Crystal & Space group & Theory & Result \\
\hline
francium copper iron fluoride Fr$_2$Cu$_3$FeF$_{12}$ & C2/m, #12 & r2SCAN+U & μ_Fe 4.01 Bohr magnetons \\
tungsten molybdenum manganese boride WMo$_2$Mn$_5$B$_2$ & P4/mbm, #127 & r²SCAN & μ_Mo -0.06 Bohr magnetons; μ_B -0.03 Bohr magnetons \\
actinium indium plutonium oxide AcInPuO$_6$ & P$\bar{3}$1c, #163 & r2SCAN+U & μ_Pu 2.17 Bohr magnetons; μ_O -0.09 Bohr magnetons \\
B1 Cs1 Np1 S4 & P2$_1$/m, #11 & r²SCAN & μ_Np 2.93 Bohr magnetons \\
francium copper plutonium sulfide FrCuPuS$_3$ & Cmcm, #63 & r2SCAN+rVV10 & μ_Cu -0.11 Bohr magnetons; μ_Pu 4.10 Bohr magnetons \\
cesium strontium titanium fluoride CsSrTiF$_6$ & Imma, #74 & r2SCAN+U & μ_Ti 0.71 Bohr magnetons \\
Ti6Co5Cu & Immm & r²SCAN & μ_Cu -0.09 Bohr magnetons \\
strontium plutonium bromide SrPu$_3$Br$_8$ & R$\bar{3}$m, #166 & r2SCAN+rVV10 & μ_Pu 5.52 Bohr magnetons \\
Zr-Fe-Rh compound Zr$_2$FeRh & Fm$\bar{3}$m, #225 & r²SCAN & μ_Zr -0.29 Bohr magnetons; μ_Fe 1.92 Bohr magnetons; μ_Rh 0.30 Bohr magnetons \\
Am1 O9 Sb3 & Cmcm, #63 & r²SCAN & μ_Am 5.51 Bohr magnetons \\
potassium chromium plutonium selenide K$_3$CrPu$_2$Se$_6$ & C2/m, #12 & r2SCAN+rVV10 & μ_Cr 3.12 Bohr magnetons; μ_Pu 4.81 Bohr magnetons \\
copper vanadium selenide CuV$_2$Se$_4$ & Fd$\bar{3}$m, #227 & r²SCAN & μ_Cu -0.16 Bohr magnetons; μ_V 1.73 Bohr magnetons; μ_Se -0.13 Bohr magnetons \\
Hf-Mn-Co compound Hf$_2$Mn$_3$Co & R$\bar{3}$m, #166 & r²SCAN & μ_Hf -0.70 Bohr magnetons; μ_Mn 3.03 Bohr magnetons; μ_Co 1.43 Bohr magnetons \\
C28H28MnN6O12 & P-1 & r2SCAN+rVV10 & μ_Mn 4.20 Bohr magnetons \\
Eu1 Ni1 O1 Se1 & P4/nmm, #129 & r²SCAN & μ_Eu 6.17 Bohr magnetons; μ_Ni -1.07 Bohr magnetons; μ_O -0.11 Bohr magnetons; μ_Se -0.19 Bohr magnetons \\
protactinium chloride PaCl$_4$ & I4$_1$/a, #88 & r2SCAN+rVV10 & μ_Pa 0.92 Bohr magnetons \\
Br7 Cr3 S1 & P3m1, #156 & r2SCAN+U+rVV10 & μ_Cr 2.86 Bohr magnetons; μ_S -0.19 Bohr magnetons \\
copper manganese aluminum selenide CuMn$_4$AlSe$_8$ & F$\bar{4}$3m, #216 & r²SCAN & μ_Cu -0.18 Bohr magnetons; μ_Mn 3.99 Bohr magnetons; μ_Al 0.05 Bohr magnetons \\
Sc2Ru3Si & P63/mmc & r²SCAN & μ_Sc -0.10 Bohr magnetons; μ_Ru 0.69 Bohr magnetons \\
MnNi15Sb4 & P4/mmm & r²SCAN & μ_Mn 3.66 Bohr magnetons \\
C1 N2 O2 Yb2 & P$\bar{3}$m1, #164 & r²SCAN & μ_Yb 0.93 Bohr magnetons; μ_O 0.04 Bohr magnetons \\
AgInAlSe4 & I-4 & r2SCAN+rVV10 & μ_Ag 0.08 Bohr magnetons; μ_Se 0.07 Bohr magnetons \\
La-Ni-Zn compound La$_5$Ni$_2$Zn & I4/mcm, #140 & r²SCAN & μ_Ni 0.08 Bohr magnetons \\
strontium manganese aluminum oxide Sr$_2$MnAlO$_6$ & Fm$\bar{3}$m, #225 & r2SCAN+U & μ_Mn 2.48 Bohr magnetons; μ_O 0.18 Bohr magnetons \\